DFT results

tetragonal Pd8Sc2Te (space group P4/mmm, #123)
functional: HSE
density of states within about 0.4 eV of the Fermi level: 0.210 states/eV per atom

orthorhombic Nb5Zr (space group Cmmm, #65)
functional: r²SCAN
states at the Fermi level per eV per atom of its element (Zr 4d): 1.37
states at the Fermi level per eV per atom of its element (Nb 4d): 1.27

orthorhombic Ru6NbZr5 (space group Immm, #71)
functional: r²SCAN
colour CIELAB (L*): 77
colour CIELAB (a*): 1
colour CIELAB (b*): 0.00
colour CIELAB (C*): 1

orthorhombic Zn5Rh6As (space group Immm, #71)
functional: r²SCAN
nearest neighbours (Rh–As): 2.50 Å
nearest neighbours (Rh–Zn): 2.55 Å

monoclinic Ir2Ni5Fe5 (space group C2/m, #12)
functional: r²SCAN
site moments (Ir): 0.58 μB

trigonal Sm2BaO3 (space group P-3m1, #164)
functional: r²SCAN
net magnetic moment: 1.91 μB per atom

orthorhombic RuAgNa2F8 (space group Cmmm, #65)
functional: r²SCAN
mean electron effective mass: 1.50 electron masses

CaAs2O6 (space group P-31m), Er on Ca's site
functional: r2SCAN with HSE06 band edges
unpaired electrons outside 4f shells (charge +1): 0.00
unpaired electrons outside 4f shells (charge 0): 1
unpaired electrons outside 4f shells (charge -1): 0.00

MgGeN2 (space group R3m)
functional: PET-OMat-S (machine-learned potential)
shear modulus (Hill average): 68.88 GPa
Young's modulus (Hill average): 174.6 GPa
elastic constant C11: 238.7 GPa
elastic constant C12: 84.54 GPa
elastic constant C13: 49.46 GPa
elastic constant C33: 283.7 GPa

monoclinic Fe13Ge2 (space group C2/m, #12)
functional: r²SCAN
shear modulus: 78 GPa
Young's modulus: 202 GPa

orthorhombic Cu2NiSc3 (space group Cmmm, #65), at 8 GPa
functional: DFT-LDA
density of states within about 0.2 eV of the Fermi level: 0.684 states/eV per atom

trigonal InGeTe3 (space group P-31m, #162), I_Te, in the growth that favours it most
functional: r2SCAN+rVV10 with HSE06 band edges
formation energy with Fermi level at valence band top (charge +1): 0.24 eV
formation energy with Fermi level at valence band top (charge 0): 1.28 eV
formation energy with Fermi level at valence band top (charge -1): 2.44 eV

YRu2Ge2 (space group I4/mmm), on the lattice of CaRu2Ge2
functional: HISS
lowest optical phonon at the zone centre (negative if imaginary): 112.2 cm⁻¹

Rb2U(PO4)2 (space group P-3)
functional: r2SCAN+U
bulk over shear modulus: 2.13
longitudinal sound speed: 3.56 km/s
transverse sound speed: 1.91 km/s
mean sound speed: 2.14 km/s
Debye temperature: 241 K
minimum lattice thermal conductivity: 0.59 W/(m K)

I-42m Cu2CdSnS4(103) on I-42d CuInSe2(103)
functional: r2SCAN+rVV10 with HSE06 band edges
valence offset (film less substrate): -0.165 eV
conduction offset (film less substrate): 0.164 eV

rhombohedral Bi2SrS4 (space group R-3m, #166), R-3m order with 20% unlike pairs
functional: MS0
remark: doubtful: it includes the strain energy of another functional's geometry
energy relative to the R-3m order with 40% unlike pairs: 204.2 meV/atom

In0.1875Al0.3125Ga0.5N/GaN on GaN(0001)
functional: HSE06 with spin–orbit coupling
remark: this method failed a lab check: barrier for holes
hole barrier from the first layer into the second: 0.000281 eV

orthorhombic Pt5BaGe2 (space group Immm, #71)
functional: r²SCAN
reflectance (450 nm): 53 %
reflectance (550 nm): 55 %
reflectance (633 nm): 55 %
reflectance (650 nm): 55 %

monoclinic SnInTi4 (space group C2/m, #12)
functional: r²SCAN
permittivity at 633 nm (ε1): 4.3
permittivity at 633 nm (ε2): 23

tetragonal CdPrSbO (space group P4/nmm, #129)
functional: r2SCAN shifted to the HSE06 gap
remark: 4f levels left out
calculated onset above band gap: 0.86 eV
onset of direct absorption at 10 per μm: 2.34 eV
direct absorption at 589 nm: 1.5 per μm
efficiency of an ideal solar cell 0.5 μm thick by direct absorption: 11.2 %

cubic In2Co (space group Fm-3m, #225)
functional: r²SCAN
largest atomic moment: 1.41 μB
magnetisation: 0.00 T
size of the spin polarisation at Fermi level: 0.00 %
lead of parallel spins over the best other order: -50 meV per magnetic atom

Hf2Co2Ag (space group P4/mbm)
functional: r²SCAN
nearest neighbours (Co–Co): 2.41 Å
nearest neighbours (Hf–Co): 2.62 Å
nearest neighbours (Co–Ag): 2.82 Å

orthorhombic HgLaRbS3 (space group Cmcm, #63)
functional: r2SCAN+rVV10
energy above hull: 16 meV/atom
cohesive energy: 4.04 eV/atom
density: 5.05 g/cm³
formation energy with spin-orbit coupling: -1.541 eV/atom

HfZr2VN4 (space group C2), spins alternating (110) planes
functional: r²SCAN
net magnetic moment: 0.00 μB per atom